Simulation summary

According to r2SCAN with HSE06 band edges, Er on Li's site in Li3Zn2SbO6 [C2/m] (site 4g at 0 0.33 0, in the growth that favours it most) has a formation energy ΔE<sub>f</sub> with the Fermi level at the center of the bandgap of 0.33 eV.

At the r2SCAN+rVV10 with HSE06 band edges level, an Y<sub>Sr</sub> center in AgLaSrSe<sub>2</sub>S [Cmcm, No. 63] (at the defect's most favorable μ limit) shows a formation energy ΔE<sub>f</sub> with the Fermi level at the center of the bandgap of 1.21 eV.

According to r2SCAN+rVV10 with HSE06 band edges, a Pm<sub>Sb</sub> center in ScSb<sub>3</sub>Te<sub>6</sub> [R-3m, No. 166] (at the defect's most favorable μ limit) has a formation energy ΔE<sub>f</sub> with the Fermi level at the center of the bandgap of 0.43 eV.

At the r2SCAN with HSE06 band edges level, a Mg<sub>Nd</sub> center in Bi<sub>2</sub>NdO<sub>4</sub>Br [P4/mmm, No. 123] (at the defect's most favorable μ limit) (remark: further charges may be stable) shows a formation energy ΔE<sub>f</sub> with the Fermi level at the center of the bandgap of 1.68 eV.

According to r2SCAN with HSE06 band edges, a F<sub>S</sub> center in TbSF [P4/nmm, No. 129] (at the defect's most favorable μ limit) has a formation energy ΔE<sub>f</sub> with the Fermi level at the center of the bandgap of -0.53 eV.

At the r2SCAN+rVV10 with HSE06 band edges level, Mo on W's site in WMoSe4 [P-6m2] (in the growth that favours it most) shows a formation energy ΔE<sub>f</sub> with the Fermi level at the center of the bandgap of -0.06 eV.

According to r2SCAN with HSE06 band edges, Cu on Ge's site in AgCuGeSe3 [Cc] (in the growth that favours it most) (remark: further charges may be stable) has a formation energy ΔE<sub>f</sub> with the Fermi level at the center of the bandgap of 1.02 eV.

At the r2SCAN+rVV10 with HSE06 band edges level, a Cd<sub>Hg</sub> center in CdHgTe<sub>2</sub> [Pmn2<sub>1</sub>, No. 31] (at the defect's most favorable μ limit) shows a formation energy ΔE<sub>f</sub> with the Fermi level at the center of the bandgap of -0.01 eV.

At the r2SCAN with HSE06 band edges level, a Li<sub>i</sub> center in cubic Si<sub>3</sub>N<sub>4</sub> (at the defect's most favorable μ limit) (remark: further charges may be stable) shows a formation energy ΔE<sub>f</sub> with the Fermi level at the center of the bandgap of 4.44 eV.

According to r2SCAN with HSE06 band edges, an O<sub>i</sub> center in bixbyite In<sub>2</sub>O<sub>3</sub> [Ia-3, No. 206] (at the defect's most favorable μ limit) has a formation energy ΔE<sub>f</sub> with the Fermi level at the center of the bandgap of 2.86 eV.

According to r2SCAN+rVV10 with HSE06 band edges, a S<sub>Se</sub> center in ZrSe<sub>3</sub> [P2<sub>1</sub>/m, No. 11] (at (0.74, 0.25, 0.45), Wyckoff 2e, for the growth condition that minimizes the defect's E<sub>f</sub>) has a formation energy ΔE<sub>f</sub> with the Fermi level at the center of the bandgap of 0.05 eV.

According to r2SCAN with HSE06 band edges, a N<sub>Si</sub> center in chalcopyrite BeSiN<sub>2</sub> (at the defect's most favorable μ limit) has a formation energy ΔE<sub>f</sub> with the Fermi level at the center of the bandgap of 7.79 eV.

According to r2SCAN with HSE06 band edges, F on S's site in RbAg3S2 [C2/m] (site 4i at 0.2 0 0.7, in the growth that favours it most) has a formation energy ΔE<sub>f</sub> with the Fermi level at the center of the bandgap of 1.52 eV.

At the r2SCAN+rVV10 with HSE06 band edges level, interstitial O in Zn(NH3)CO3 [Pna21] (in equilibrium with the phases into which the crystal would decompose) shows a formation energy ΔE<sub>f</sub> with the Fermi level at the center of the bandgap of 3.77 eV.

According to r2SCAN+rVV10 with HSE06 band edges, a v<sub>In</sub> center in InTe [R-3m, No. 166] (at the defect's most favorable μ limit) (remark: further charges may be stable) has a formation energy ΔE<sub>f</sub> with the Fermi level at the center of the bandgap of 0.58 eV.

According to r2SCAN with HSE06 band edges, a v<sub>Cd</sub> center in ZnCd<sub>4</sub>S<sub>5</sub> [R3m, No. 160] (at (0, 0, 0.2) on Wyckoff site 3a, growth optimized to form this defect) (remark: further charges may be stable) has a formation energy ΔE<sub>f</sub> with the Fermi level at the center of the bandgap of 2.01 eV.

According to r2SCAN with HSE06 band edges, a v<sub>O</sub> center in Nb<sub>2</sub>Ba<sub>4</sub>TeO<sub>12</sub> [R3m, No. 160] (9b site (0.17, 0.83, 0.5), under growth conditions most favorable to the defect) (remark: further charges may be stable) has a formation energy ΔE<sub>f</sub> with the Fermi level at the center of the bandgap of 1.55 eV.

According to r2SCAN+rVV10 with HSE06 band edges, a v<sub>Te</sub> center in m-GaTe (4i site, fractional coordinates 0.34, 0, 0.32, growth regime where this defect forms most readily) has a formation energy ΔE<sub>f</sub> with the Fermi level at the center of the bandgap of 1.77 eV.

According to r2SCAN+rVV10 with HSE06 band edges, a v<sub>Pb</sub> center in rock-salt PbSe (at the defect's most favorable μ limit) has a formation energy ΔE<sub>f</sub> with the Fermi level at the center of the bandgap of -0.02 eV.

At the r2SCAN with HSE06 band edges level, a v<sub>O</sub> center in ZnMgO<sub>2</sub> [R-3m, No. 166] (at the defect's most favorable μ limit) (remark: further charges may be stable) shows a formation energy ΔE<sub>f</sub> with the Fermi level at the center of the bandgap of 1.21 eV.

At the r2SCAN with HSE06 band edges level, a Co<sub>i</sub> center in tetragonal ZrO<sub>2</sub> (at the defect's most favorable μ limit) (remark: further charges may be stable) shows a formation energy ΔE<sub>f</sub> with the Fermi level at the center of the bandgap of 2.14 eV.